DFT results

- Na2TaW5N8 (space group P-6m2): DFT-r2SCAN unit cell volume 168.6 Å³, number of atoms in the cell 16
- trigonal TlGeSbI6 (space group P312, No. 149): DFT-HSE06 volume of the conventional unit cell (Z = 1) 400.5 Å³, volume per atom 44.50 Å³
- CsCl-type MgTl: DFT-r2SCAN unit cell volume 47.68 Å³, number of atoms in the cell 2
- tetragonal ordered Sc0.8Al0.2N (space group I4/mmm, No. 139): SevenNet-0 (machine-learned potential) conventional cell volume (20 atoms) 218.4 Å³
- monoclinic ordered Si0.5Ge0.5 (space group Pm, No. 6): DFT-PBE volume of the unit cell 176.7 Å³, number of atoms in the cell 8
- hexagonal Ta3ZrN4 (space group P-6m2, No. 187): r2SCAN-L cell volume V (8 atoms) 89.75 Å³
- Ti2Ni7 (space group C2/m): EAM (force field) cell volume (Z = 2) 222.0 Å³, volume per atom 12.33 Å³
- triclinic Hf4Co2SnSb (space group P-1, No. 2): DFT-r2SCAN unit cell volume (Z = 2) 309.5 Å³
- tetragonal MgCu2GeSe4 (space group I-42m, No. 121): DFT-PBEsol volume of the conventional unit cell 356.2 Å³, number of formula units Z 2
- hexagonal RhCu2 (space group P-62m, No. 189): MACE-MPA-0 (machine-learned potential) cell volume V 118.7 Å³, number of atoms in the cell 9
- cubic BaF2 (space group Fm-3m, No. 225): PET-OMat-S+D3(BJ) (machine-learned potential) volume of the unit cell 243.4 Å³, number of formula units Z 4
- orthorhombic In2B2AlSb5 (space group C2221, No. 20): DFT-r2SCAN volume of the conventional unit cell 1065 Å³, number of atoms in the cell 40
- orthorhombic TiTaMo4 (space group Cmmm, No. 65): DFT-r2SCAN cell volume 192.0 Å³, number of formula units Z 2, volume per atom 16.00 Å³
- triclinic VTcO6 (space group P1, No. 1): DFT-r2SCAN unit cell volume (Z = 1) 99.36 Å³, volume per atom 12.42 Å³
- tetragonal Sn4SbTe3 (space group I4/mmm, No. 139): optB86b-vdW cell volume 498.7 Å³, number of atoms in the cell 16
- diopside (CaMgSi2O6) (space group C2/c, No. 15): PET-OMat-S (machine-learned potential) conventional cell volume (Z = 4) 457.0 Å³, volume per atom 11.42 Å³